DFT results

InVAs2Cl2 [Amm2] by PBE+D3(BJ) (remark: another spin order may be lower) → net magnetisation per formula unit 0.71 μ_B
CaRb2F4 [I4/mmm] by r2SCAN+rVV10 → net magnetisation per formula unit 0.00 μ_B